Formula  Space group  System  Functional  Remark  Result
CaGe2Ni  Cmcm, orthorhombic  -  DFT (r2SCAN)  -  atomic volume 18 A^3/atom
Co6PtRh  P-6m2, hexagonal  -  DFT-PBEsol  -  total magnetic moment per atom 1.4 μB per atom
calcium ferrite-type In2O4Sr  -  -  revPBE+D3  -  E_form -2.0 eV/atom
AlNb2Ru6Ti3  Pmm2, orthorhombic  neutral Al on the Nb site (Al_Nb) (site 2 of 2), 24-atom host supercell, chemical potentials taken from the elemental phases  vdW-DF2  doubtful: it includes the strain energy of another functional's geometry  formation energy E_f -1.9 eV